Formula	Symmetry	Method	Result	observed
LaBiO3 (lanthanum bismuth oxide)	No. 15	DFT (r2SCAN)	C11 88.5 GPa; C12 24.0 GPa; C13 48.9 GPa; C22 59.0 GPa; C23 37.2 GPa; C33 117 GPa	-
Y4SiTeSe2	No. 10	r2SCAN+rVV10	C44 61.9 GPa; C55 59.6 GPa; C66 48.7 GPa; C15 -19.7 GPa; C25 20.8 GPa; C35 2.6 GPa	-
Nd-Co-Ga compound Nd2Co15Ga2	No. 166	DFT (r2SCAN)	C11 248 GPa; C12 120 GPa; C13 93.9 GPa; C33 262 GPa; C44 35.8 GPa; C14 -9.5 GPa	-
Sc5Ru4Zn	P4/mmm	DFT (r2SCAN)	C11 235 GPa; C12 82.4 GPa; C13 83.2 GPa; C33 181 GPa; C44 44.6 GPa; C66 48.0 GPa	-
C12H8FeN10	No. 12	r2SCAN+rVV10	C44 1.1 GPa; C55 9.0 GPa; C66 0.7 GPa; C15 0.2 GPa; C25 5.9 GPa; C35 5.1 GPa	-
TiNb2O7	P1	DFT (r2SCAN)	C24 1.8 GPa; C25 -0.1 GPa; C26 -0.5 GPa; C34 9.7 GPa; C35 -0.1 GPa; C36 0.1 GPa	-
Cu2SnF8 (copper tin fluoride)	No. 12	DFT (r2SCAN)	C44 15.9 GPa; C55 13.9 GPa; C66 24.6 GPa; C15 -22.3 GPa; C25 -1.8 GPa; C35 -3.8 GPa	-
Na2AgInF6 (sodium silver indium fluoride)	No. 146	DFT (r2SCAN)	C15 -2.4 GPa	-
ikunolite (Bi4S3)	-	r2SCAN+rVV10	C11 81.6 GPa; C12 38.0 GPa; C13 28.8 GPa; C33 30.9 GPa; C44 22.0 GPa; C14 12.5 GPa	-
Sc3Zr2N4 (scandium zirconium nitride)	No. 12	DFT (r2SCAN)	C11 337 GPa; C12 88.3 GPa; C13 109 GPa; C22 356 GPa; C23 92.6 GPa; C33 390 GPa	-
Cr-Ni-Pt compound Cr2NiPt6	No. 69	DFT (r2SCAN)	C44 118 GPa; C55 151 GPa; C66 106 GPa	-
alpha-Ti	P63/mmc	DFT (r2SCAN)	C11 190 GPa; C12 87.2 GPa; C13 76.4 GPa; C33 198 GPa; C44 52.2 GPa	C11 = 162.4 GPa (single crystal), C12 = 92 GPa (hcp), C13 = 69 GPa (hcp, single crystal, 298 K), C33 = 180.7 GPa (hcp, single crystal, 298 K), C44 = 46.7 GPa (hexagonal, single crystal, 293 K)